Calculated properties

triclinic C₂₀H₁₀Cl₆O₂ (space group P1̄, No. 2); r²SCAN+rVV10; E_above_hull 305 meV per atom; cohesive energy of the solid 5.11 eV atom⁻¹; density ρ 1.76 g/cm^3
orthorhombic C₄H₄N₂ (space group Pna2₁, No. 33); r²SCAN+rVV10; E_above_hull 246 meV per atom; cohesive energy of the solid 4.94 eV atom⁻¹; density ρ 1.40 g/cm^3
triclinic C₁₁H₁₇N₅O (space group P1̄, No. 2); r²SCAN+rVV10; E_above_hull 177 meV per atom; cohesive energy of the solid 4.58 eV atom⁻¹; density ρ 1.42 g/cm^3
tetragonal AuFr₅O₂Te (space group P4/mmm, No. 123); r²SCAN+rVV10; E_above_hull 0.0 meV per atom; density ρ 6.77 g/cm^3; energy of formation including the spin-orbit interaction -1.137 eV atom⁻¹
orthorhombic LiRb₂Se₄Ta (space group Fddd, No. 70); r²SCAN+rVV10; E_above_hull 0.0 meV per atom; cohesive energy of the solid 4.11 eV atom⁻¹; density ρ 4.42 g/cm^3; energy of formation including the spin-orbit interaction -1.305 eV atom⁻¹
triclinic B₁₇H₁₇S₂ (space group P1̄, No. 2); r²SCAN+rVV10; E_above_hull 43 meV per atom; cohesive energy of the solid 4.36 eV atom⁻¹; density ρ 1.29 g/cm^3
rhombohedral Cl₂Hg₂Sn (space group R3̄m, No. 166); r²SCAN+rVV10; E_above_hull 165 meV per atom; cohesive energy of the solid 2.08 eV atom⁻¹; density ρ 6.19 g/cm^3; energy of formation including the spin-orbit interaction -0.532 eV atom⁻¹
C8H14NO7V (space group P-1); r²SCAN+rVV10; E_above_hull 175 meV per atom; cohesive energy of the solid 4.67 eV atom⁻¹; density ρ 1.72 g/cm^3
triclinic O₈PuSe₂Sr (space group P1̄, No. 2); r²SCAN+U; E_above_hull 69 meV per atom; density ρ 5.14 g/cm^3
Rb2MnP4O12 (space group P21/c); r²SCAN+U; E_above_hull 0.0 meV per atom; density ρ 3.18 g/cm^3
Cs2LiAsS4 (space group Cmc21); r²SCAN+rVV10; E_above_hull 20 meV per atom; cohesive energy of the solid 3.38 eV atom⁻¹; density ρ 3.35 g/cm^3
monoclinic Ba₂MgO₃ (space group C2/c, No. 15); r2SCAN; E_above_hull 31 meV per atom; cohesive energy of the solid 5.18 eV atom⁻¹; density ρ 5.43 g/cm^3
monoclinic FeO₄P; r²SCAN+U; E_above_hull 11 meV per atom; density ρ 3.01 g/cm^3; vs measured: density = 3.049 g/cm³ (γ, crystal structure)
K3GaSb2 (space group Ibam); r²SCAN+rVV10; E_above_hull 14 meV per atom; cohesive energy of the solid 2.43 eV atom⁻¹; density ρ 3.21 g/cm^3; energy of formation including the spin-orbit interaction -0.529 eV atom⁻¹
tetragonal AuFeO₄ (space group I4₁md, No. 109); r²SCAN+U; E_above_hull 135 meV per atom; density ρ 8.05 g/cm^3; energy of formation including the spin-orbit interaction -0.712 eV atom⁻¹
monoclinic (H₃O)₂C₂O₂N₈ (space group C2/m, No. 12); r²SCAN+rVV10; E_above_hull 440 meV per atom; cohesive energy of the solid 4.16 eV atom⁻¹; density ρ 2.00 g/cm^3
monoclinic O₆SnSr₂V (space group P2₁/c, No. 14); r²SCAN+U; E_above_hull 49 meV per atom; density ρ 5.90 g/cm^3; energy of formation including the spin-orbit interaction -2.726 eV atom⁻¹
BaSrHfZrO6 (space group F-43m); r2SCAN; E_above_hull 26 meV per atom; cohesive energy of the solid 6.89 eV atom⁻¹; density ρ 6.80 g/cm^3; energy of formation including the spin-orbit interaction -3.597 eV atom⁻¹
monoclinic B₂S₃ (space group Cc, No. 9); r2SCAN; E_above_hull 80 meV per atom; cohesive energy of the solid 4.67 eV atom⁻¹; density ρ 2.75 g/cm^3; vs measured: B2S3 (phase not stated): cohesive energy = 4.4 eV per atom (heats of formation), density = 1.93 g/cm³
monoclinic CrF₆FeIn (space group C2, No. 5); r²SCAN+U; E_above_hull 43 meV per atom; density ρ 3.80 g/cm^3
monoclinic F₇Fr₂W (space group C2/c, No. 15); r²SCAN+U; E_above_hull 0.0 meV per atom; density ρ 6.45 g/cm^3
tetragonal As₂Eu₂KRb (space group P4mm, No. 99); r²SCAN+rVV10; E_above_hull 71 meV per atom; cohesive energy of the solid 3.07 eV atom⁻¹; density ρ 4.44 g/cm^3
Tl7SbSe6 (space group R3); r²SCAN+rVV10; E_above_hull 56 meV per atom; cohesive energy of the solid 2.89 eV atom⁻¹; density ρ 7.73 g/cm^3; energy of formation including the spin-orbit interaction -0.298 eV atom⁻¹
YbGeF7 (space group P21); r2SCAN; E_above_hull 0.0 meV per atom; cohesive energy of the solid 4.65 eV atom⁻¹; density ρ 5.37 g/cm^3; energy of formation including the spin-orbit interaction -3.328 eV atom⁻¹
C10H13N2O7Re (space group P-1); r²SCAN+rVV10; E_above_hull 136 meV per atom; cohesive energy of the solid 4.96 eV atom⁻¹; density ρ 2.45 g/cm^3; energy of formation including the spin-orbit interaction -0.563 eV atom⁻¹
monoclinic Cl₄NaRbSr (space group P2₁/m, No. 11); r²SCAN+rVV10; E_above_hull 100 meV per atom; cohesive energy of the solid 3.74 eV atom⁻¹; density ρ 2.63 g/cm^3
triclinic As₂O₈PuRb (space group P1̄, No. 2); r2SCAN; E_above_hull 42 meV per atom; cohesive energy of the solid 4.62 eV atom⁻¹; density ρ 4.63 g/cm^3; energy of formation including the spin-orbit interaction -1.948 eV atom⁻¹
Ba8Mn8O21 (space group Pm); r²SCAN+U; E_above_hull 0.0 meV per atom; density ρ 5.91 g/cm^3
monoclinic NiO₆SnTl₂ (space group C2, No. 5); r²SCAN+U; E_above_hull 52 meV per atom; density ρ 9.25 g/cm^3; energy of formation including the spin-orbit interaction -1.203 eV atom⁻¹
C5H11CuNO7S (space group P21); r²SCAN+rVV10; E_above_hull 147 meV per atom; cohesive energy of the solid 4.40 eV atom⁻¹; density ρ 2.09 g/cm^3
monoclinic CdCsRbSn (space group P2₁/m, No. 11); r2SCAN; E_above_hull 0.0 meV per atom; cohesive energy of the solid 1.73 eV atom⁻¹; density ρ 4.21 g/cm^3; energy of formation including the spin-orbit interaction -0.291 eV atom⁻¹
CdZn2F6 (space group C2/m); r2SCAN; E_above_hull 39 meV per atom; cohesive energy of the solid 3.55 eV atom⁻¹; density ρ 4.97 g/cm^3